Computed values

At the r2SCAN+rVV10 level, GdSbI$_{6}$ (C2, monoclinic) shows an E$_{hull}$ of 4 meV per atom, a cohesive energy of 2.95 eV/atom, a density ρ of 5.08 g/cm^3 and a formation energy with SOC of -0.960 eV/atom. According to r2SCAN+rVV10, cesium rubidium lead selenide (CsRbPbSe$_{2}$) (C2/m, monoclinic) has an E$_{hull}$ of 87 meV per atom, a cohesive energy of 3.02 eV/atom, a density ρ of 4.26 g/cm^3 and a formation energy with SOC of -0.975 eV/atom. At the r2SCAN+U level, strontium vanadium tungsten oxide (Sr$_{2}$VWO$_{6}$) (C2/m, monoclinic) shows an E$_{hull}$ of 0.0 meV per atom and a density ρ of 6.82 g/cm^3. According to r2SCAN, NaAu(NO$_{3}$)$_{4}$ (P2$_{1}$/c, monoclinic) has an E$_{hull}$ of 0.0 meV per atom, a cohesive energy of 3.65 eV/atom, a density ρ of 3.24 g/cm^3 and a formation energy with SOC of -0.443 eV/atom. At the r2SCAN+rVV10 level, GdNa2CsBr6 (R3, no. 146) shows an E$_{hull}$ of 48 meV per atom, a cohesive energy of 3.59 eV/atom and a density ρ of 4.01 g/cm^3. At the r2SCAN level, BaCu$_{6}$Ge$_{2}$S$_{8}$ (Pbcm, orthorhombic) shows an E$_{hull}$ of 24 meV per atom, a cohesive energy of 3.97 eV/atom and a density ρ of 4.78 g/cm^3. According to r2SCAN+rVV10, hafnium tin sulfide (HfSnS$_{3}$) (Pnma, orthorhombic) has an E$_{hull}$ of 0.0 meV per atom, a cohesive energy of 5.18 eV/atom, a density ρ of 5.52 g/cm^3 and a formation energy with SOC of -1.298 eV/atom. When it is measured, the density is 5.578 g/cm³ (orthorhombic, calculated from X-ray cell). According to r2SCAN+rVV10, Tl3CeTe3 (P21/m) has an E$_{hull}$ of 48 meV per atom, a cohesive energy of 3.52 eV/atom, a density ρ of 7.11 g/cm^3 and a formation energy with SOC of -0.766 eV/atom.